Simulation summary

r2SCAN run on rhombohedral SrIr2Zn [R-3m, #166] finished: average QTAIM charge of Sr = 1.43 e, average QTAIM charge of Ir = -0.86 e, average QTAIM charge of Zn = 0.29 e
r2SCAN run on tetragonal Zn2Ga2Bi [I4/mmm, #139] finished: average QTAIM charge of Zn = -0.07 e, average QTAIM charge of Ga = 0.01 e, average QTAIM charge of Bi = 0.11 e
r2SCAN run on PrIr4B4 [P42/n] finished: average QTAIM charge of Pr = 1.75 e, average QTAIM charge of Ir = -0.59 e, average QTAIM charge of B = 0.15 e
r²SCAN+rVV10 run on Ba3GaSb [C2/m] finished: average QTAIM charge of Ba = 1.03 e, average QTAIM charge of Ga = -1.26 e, average QTAIM charge of Sb = -1.84 e